DFT results

Sr3B2S6 in C2/c, monoclinic, boron-on-sulfur antisite defect, site (0.22, 0.31, 0.78), multiplicity 8, Wyckoff letter f; hybrid DFT (HSE06) (remark: further charges may be stable); acceptor ionization energy (0/−1): 2.58 eV; charge-state transition level (0/−1) under the CBM: 0.72 eV
LiCuO in I4/mmm, tetragonal, hydrogen at an interstitial site; hybrid DFT (HSE06); charge-state transition level (+1/0) referenced to the VBM: 0.16 eV; donor ionization energy (+1/0): 2.13 eV; acceptor ionization energy (0/−1): 1.44 eV; charge-state transition level (0/−1) under the CBM: 0.85 eV
Cu4SiP8 in I41/a, tetragonal, selenium-for-phosphorus substitution, site (0.09, 0.14, 0.37), multiplicity 16, Wyckoff letter f; r2SCAN with HSE06 band edges; charge-state transition level (+1/0) referenced to the VBM: 1.33 eV; donor ionization energy (+1/0): 0.60 eV; acceptor ionization energy (0/−1): 1.55 eV; charge-state transition level (0/−1) under the CBM: 0.37 eV
C-type Y2O3, complex formed by an yttrium monovacancy and a hafnium-for-yttrium substitution; hybrid DFT (HSE06) (remark: the host may rearrange around Hf_Y–v_Y(+2); the host may rearrange around Hf_Y–v_Y(+1)); charge-state transition level (+2/+1) referenced to the VBM: 0.68 eV; charge-state transition level (+2/+1) under the CBM: 4.98 eV
Na3As-type Li3P, copper at an interstitial site; DD-RSH-CAM; charge-state transition level (+1/0) referenced to the VBM: 1.65 eV; donor ionization energy (+1/0): 0.04 eV
NaBa3TaO6 in R-3c, rhombohedral, nitrogen-for-oxygen substitution; hybrid DFT (HSE06); charge-state transition level (+3/+2) referenced to the VBM: 0.59 eV; charge-state transition level (+3/+2) under the CBM: 4.33 eV; charge-state transition level (+2/0) referenced to the VBM: 1.64 eV; charge-state transition level (+2/0) under the CBM: 3.28 eV; acceptor ionization energy (0/−1): 2.15 eV; charge-state transition level (0/−1) under the CBM: 2.77 eV
CuZn3InS5 in P1, triclinic, aluminum-for-zinc substitution, at (0.0, 0.2, 0.4), Wyckoff 1a; DD-RSH-CAM; charge-state transition level (+1/0) referenced to the VBM: 2.86 eV; donor ionization energy (+1/0): 0.03 eV
tetragonal GeO2, complex formed by an oxygen monovacancy and a silicon-for-germanium substitution; DFT (r2SCAN); charge-state transition level (+2/0) referenced to the VBM: 1.70 eV
zircon-type HfSiO4, complex formed by a phosphorus-for-silicon substitution and a phosphorus-for-silicon substitution; DFT (r2SCAN) (remark: some electrons of P_Si–P_Si(-4) may be the host's own; P_Si–P_Si(-4) may not be converged); charge-state transition level (−2/−4) referenced to the VBM: 5.57 eV
LiMg4Os2H13 in P63/mmc, hexagonal, lithium monovacancy; DD-RSH-CAM; charge-state transition level (+1/−1) referenced to the VBM: 2.76 eV; charge-state transition level (+1/−1) under the CBM: 3.04 eV
10H-ZnS in P63mc, Cl on S's site, site 2b at 1/3 2/3 0.18; r2SCAN with HSE06 band edges (remark: further charges may be stable); charge-state transition level (+1/−1) referenced to the VBM: 3.32 eV; charge-state transition level (+1/−1) under the CBM: 0.06 eV
ZrO2 in P42/nmc, tetragonal, nitrogen-for-oxygen substitution; r2SCAN with HSE06 band edges (remark: further charges may be stable); charge-state transition level (+1/−1) referenced to the VBM: 2.32 eV; charge-state transition level (+1/−1) under the CBM: 3.38 eV
WMoTe2Se2 in P-6m2, Se vacancy; r2SCAN+rVV10 with HSE06 band edges (remark: further charges may be stable); acceptor ionization energy (0/−1): 0.85 eV; charge-state transition level (0/−1) under the CBM: 0.21 eV
Ag2MgSnS4 in P-42m, tetragonal, magnesium-on-tin antisite defect; hybrid DFT (HSE06); charge-state transition level (+1/0) referenced to the VBM: 0.04 eV; donor ionization energy (+1/0): 1.55 eV; acceptor ionization energy (0/−1): 0.39 eV; charge-state transition level (0/−1) under the CBM: 1.20 eV; charge-state transition level (−1/−2) referenced to the VBM: 0.76 eV; charge-state transition level (−1/−2) under the CBM: 0.83 eV
LiBO2 in I-42d, B vacancy; hybrid DFT (HSE06); charge-state transition level (−2/−3) referenced to the VBM: 3.33 eV; charge-state transition level (−2/−3) under the CBM: 5.88 eV
orthorhombic black P, selenium at a substitutional site; r2SCAN+rVV10 with HSE06 band edges; charge-state transition level (+1/0) referenced to the VBM: 0.12 eV; donor ionization energy (+1/0): 0.28 eV